{"formula": "Sn3TeSeI2", "sg": "Cm", "xc": "r2SCAN", "hole effective mass mh* harmonically averaged over directions [m0]": 0.323, "max. Γ phonon freq. (computed cell) [cm^-1]": 160.1, "formation energy referenced to the C2/m phases of Sn₃Se₂I₂ and Sn₃Te₂I₂ [meV per atom]": 3.883}
{"formula": "La2GaAl2Sn", "sg": "Amm2", "xc": "PBEsol", "V/N [A^3/atom]": 24.8}
{"formula": "monoclinic iron orthoniobate", "sg": "P2/c", "xc": "r2SCAN+U shifted to the HSE06 gap", "refractive index n (λ → ∞)": 2.34, "electronic contribution to the dielectric constant": 5.47, "index of refraction at 589 nm": 2.44, "Δn (long-wavelength limit)": 0.137, "589 nm birefringence": 0.168, "Abbe value": 17}
{"formula": "BaSrAuIn intermetallic", "sg": "Amm2", "xc": "r2SCAN", "reflectivity for light of wavelength 450 nm [%]": 39, "reflectivity for light of wavelength 550 nm [%]": 47, "reflectivity for light of wavelength 633 nm [%]": 55, "reflectivity for light of wavelength 650 nm [%]": 57}
{"formula": "BeGeSi₂₉N₄₀", "sg": "Pm", "xc": "r2SCAN", "E_form [eV/atom]": -1.22}
{"formula": "yttrium cobalt oxide (Y₃CoO₆)", "sg": "Cmc2₁", "xc": "r2SCAN", "remark": "without scattering by spins", "lattice thermal conductivity κa at room temperature from r2SCAN BTE calculations [W/(m·K)]": 3.37, "lattice contribution to the thermal conductivity along b at room temperature (Boltzmann transport, r2SCAN meta-GGA) [W/(m·K)]": 2.92, "lattice thermal conductivity along the c axis at room temperature (BTE, r2SCAN) [W/(m·K)]": 4.86, "Tr(κL)/3 of the isotopically pure material at room temperature (BTE, r2SCAN functional) [W/(m·K)]": 3.72, "lattice contribution to the thermal conductivity at room temperature, maximized over direction (Boltzmann equation, r2SCAN functional) [W/(m·K)]": 4.86}
{"formula": "ZrTiCo intermetallic", "sg": "P2₁/m", "xc": "r2SCAN", "ratio of absorption cross-section to particle volume for a small sphere suspended in water at wavelengths of 400 to 700 nm [μm²/μm³]": 12, "ratio of absorption cross-section to particle volume for a small sphere suspended in water at wavelengths of 700 to 1350 nm [μm²/μm³]": 4.6}
{"formula": "C49-TiSi₂(021)/Si(110) interface with Sn substituted for Si", "case": "areal density 1.19 × 10¹⁴ cm⁻²", "xc": "r2SCAN", "remark": "an idealized interface; this method failed its lab check", "Schottky barrier height for electrons, φBn [eV]": 0.38, "SBH for holes [eV]": 0.40}
{"formula": "AlSrSbO₅", "sg": "C2/c", "xc": "r2SCAN shifted to the HSE06 gap", "refractive index n (λ → ∞)": 1.76, "electronic contribution to the dielectric constant": 3.09, "index of refraction at 589 nm": 1.78, "Δn (long-wavelength limit)": 0.030, "589 nm birefringence": 0.030, "Abbe value": 51}
{"formula": "C₈H₁₈N₂Te₄", "sg": "C2/m", "case": "-0.75% equibiaxial strain in (100)", "xc": "r2SCAN+D3(BJ)", "calculated band gap [eV]": 0.91}
{"formula": "kesterite-type copper zinc tin sulfide", "xc": "r2SCAN", "net spin moment [μB per atom]": 0.00}
{"formula": "calcium indium phosphide (Ca₃InP₃)", "sg": "Pnma", "case": "missing In atom (VIn), under the most favorable growth conditions for the defect", "xc": "r2SCAN with HSE06 band edges", "remark": "further charges may be stable", "energy of formation for net charge +3 with the electron chemical potential at the VBM [eV]": 1.28, "energy of formation for net charge +1 with the electron chemical potential at the VBM [eV]": 1.85, "energy of formation for net charge 0 with the electron chemical potential at the VBM [eV]": 2.88, "energy of formation for net charge -1 with the electron chemical potential at the VBM [eV]": 3.56, "energy of formation for net charge -2 with the electron chemical potential at the VBM [eV]": 3.79, "energy of formation for net charge -3 with the electron chemical potential at the VBM [eV]": 4.47}